{"compound": "Ag₂GeTe₃", "space_group": "Cc", "method": "DFT (r2SCAN)", "magnetic moment [μB per formula unit]": 0.00}
{"compound": "Sr₂RuH₄", "space_group": "Cmcm", "method": "r2SCANh", "magnetic moment [μB per formula unit]": 0.00}